DFT results

Ti4Ag3 [I4/mmm] by r2SCAN => energy of formation 0.0 eV per atom
RbAgIBr6 [Imm2] by r²SCAN+rVV10 => energy of formation -0.5 eV per atom